First-principles data

| formula | symmetry | theory | remark | result |
|---|---|---|---|---|
| scheelite-type barium molybdate | - | vdW-DF-cx | - | unit cell volume (24 atoms) 396.0 Å³ |
| BiCu₂O₂(AsO₄) | No. 62 | r2SCAN+U | - | unit cell volume (Z = 4) 496.8 Å³; volume per atom 12.42 Å³ |
| Al₃AsSb₂ | No. 119 | DFT (LDA) | - | unit cell volume (12 atoms) 319.0 Å³ |
| NbNi₂In | No. 123 | DFT-PBEsol | - | unit cell volume 59.22 Å³; number of formula units Z 1; volume per atom 14.81 Å³ |
| Au3Cu2 | R-3m | DFT (LDA) | - | unit cell volume (hexagonal axes) 220.0 Å³; number of atoms in the cell 15 |
| OsSbSe | P21/c | DFT (LDA) | - | unit cell volume (Z = 4) 235.5 Å³ |
| TaNbO5 | Cm | DFT-r2SCAN | doubtful: it relaxed to a cell whose proportions differ from the given one's by over 8% | unit cell volume 242.3 Å³; number of formula units Z 2 |
| CsSrGe₂ | No. 59 | DFT-PBE | - | unit cell volume 283.4 Å³; number of atoms in the cell 8 |
| Hf₃GaC | No. 221 | PET-OMat-S (machine-learned potential) | - | unit cell volume 88.05 Å³; number of atoms in the cell 5; volume per atom 17.61 Å³ |
| PbN3Br | Pnma | DFT-r2SCAN | - | unit cell volume (Z = 4) 381.5 Å³ |
| double perovskite Ba₂GdSbO₆ | - | MACE-MPA-0 (machine-learned potential) | - | unit cell volume 630.3 Å³; number of formula units Z 4 |
| CH₄As₂Te | No. 14 | r2SCAN+D3(BJ) | - | unit cell volume 620.6 Å³; number of formula units Z 4; volume per atom 19.39 Å³ |
| Zn₂GeO₄ (zinc germanate) | No. 122 | DFT-r2SCAN | - | unit cell volume 338.9 Å³; number of atoms in the cell 28; volume per atom 12.10 Å³ |
| SnHgS2 | P3m1 | DFT-HSE06 | doubtful: it relaxed to a cell whose proportions differ from the given one's by over 8% | unit cell volume 121.2 Å³; number of formula units Z 1 |
| GeSi2O6 | C2/c | DFT-r2SCAN | - | unit cell volume (Z = 4) 460.4 Å³ |
| TiTe₃ (titanium tritelluride) | No. 11 | r2SCAN+D4 | - | unit cell volume (Z = 2) 220.2 Å³ |